* monoclinic Ag$_{2}$Al$_{2}$Te$_{3}$Se (C2), holes: HSE06 + spin-orbit coupling highest power factor over relaxation time (with a coefficient of at least 100 microvolt per K, 300 K) 5.1 ×10¹⁰ W/(m K² s)
* trigonal CdO (P3m1), holes: r²SCAN + spin-orbit coupling (remark: The undoped crystal's own electrons and holes change the coefficient by 10 μV/K or more up to 10¹⁹ per cm³ at 300 K, up to 10²⁰ at 600 K and up to 10²⁰ at 900 K, and the second set's often at heavier doping and lower temperature too. Those values, of which some even have their sign reversed, hang on the gap, and on giving electrons and holes the same relaxation time. r2SCAN usually makes a gap too narrow) highest power factor over relaxation time (300 K) 8.6 ×10¹⁰ W/(m K² s), highest power factor over relaxation time (600 K) 26 ×10¹⁰ W/(m K² s), highest power factor over relaxation time (900 K) 41 ×10¹⁰ W/(m K² s)
* orthorhombic CsNa$_{2}$BO$_{3}$ (Pmmn), mobile electrons: r²SCAN + spin-orbit coupling highest power factor over relaxation time (300 K) 2.8 ×10¹⁰ W/(m K² s), highest power factor over relaxation time (600 K) 7.8 ×10¹⁰ W/(m K² s), highest power factor over relaxation time (900 K) 14 ×10¹⁰ W/(m K² s)
* tetragonal BaMgAsF (P4/nmm), holes: HSE06 + spin-orbit coupling highest power factor over relaxation time (with a coefficient of at least 100 microvolt per K, 300 K) 11 ×10¹⁰ W/(m K² s)
* orthorhombic Ag$_{2}$GeO$_{3}$ (P2$_{1}$2$_{1}$2$_{1}$), holes: r²SCAN + spin-orbit coupling (remark: The undoped crystal's own electrons and holes change the coefficient by 10 μV/K or more up to 10¹⁹ per cm³ at 600 K and up to 10²⁰ at 900 K, and the second set's often at heavier doping and lower temperature too. Those values, of which some even have their sign reversed, hang on the gap, and on giving electrons and holes the same relaxation time. r2SCAN usually makes a gap too narrow. HSE06 gives these bands a gap of 1.29 eV) highest power factor over relaxation time (300 K) 7.0 ×10¹⁰ W/(m K² s), highest power factor over relaxation time (600 K) 12 ×10¹⁰ W/(m K² s), highest power factor over relaxation time (900 K) 15 ×10¹⁰ W/(m K² s)
* orthorhombic KCuS (Pnma), mobile electrons: HSE06 + spin-orbit coupling highest power factor over relaxation time (with a coefficient of at least 100 microvolt per K, 300 K) 4.7 ×10¹⁰ W/(m K² s), highest power factor over relaxation time (with a coefficient of at least 100 microvolt per K, 600 K) 17 ×10¹⁰ W/(m K² s)
* monoclinic TeO$_{2}$ (C2/c), mobile electrons: HSE06 + spin-orbit coupling highest power factor over relaxation time (300 K) 7.1 ×10¹⁰ W/(m K² s), highest power factor over relaxation time (600 K) 23 ×10¹⁰ W/(m K² s), highest power factor over relaxation time (900 K) 48 ×10¹⁰ W/(m K² s)
* tetragonal Ba$_{2}$HfTiO$_{6}$ (P4mm), holes: r²SCAN + spin-orbit coupling highest power factor over relaxation time (300 K) 13 ×10¹⁰ W/(m K² s), highest power factor over relaxation time (600 K) 30 ×10¹⁰ W/(m K² s), highest power factor over relaxation time (900 K) 53 ×10¹⁰ W/(m K² s)
* MgZnPtO4 (Imma), holes: r²SCAN + spin-orbit coupling highest power factor over relaxation time (300 K) 5.8 ×10¹⁰ W/(m K² s), highest power factor over relaxation time (600 K) 15 ×10¹⁰ W/(m K² s), highest power factor over relaxation time (900 K) 23 ×10¹⁰ W/(m K² s)
* rhombohedral PtS$_{2}$ (R$\bar{3}$m), mobile electrons: HSE06 + spin-orbit coupling highest power factor over relaxation time (300 K) 38 ×10¹⁰ W/(m K² s), highest power factor over relaxation time (600 K) 100 ×10¹⁰ W/(m K² s), highest power factor over relaxation time (900 K) 140 ×10¹⁰ W/(m K² s)
* wurtzite AlN (P6$_{3}$mc), mobile electrons: HSE06 + spin-orbit coupling highest power factor over relaxation time (300 K) 2.3 ×10¹⁰ W/(m K² s), highest power factor over relaxation time (600 K) 6.3 ×10¹⁰ W/(m K² s), highest power factor over relaxation time (900 K) 19 ×10¹⁰ W/(m K² s)
* Mg2Si2AsP3 (C2), holes: HSE06 + spin-orbit coupling highest power factor over relaxation time (with a coefficient of at least 100 microvolt per K, 300 K) 25 ×10¹⁰ W/(m K² s)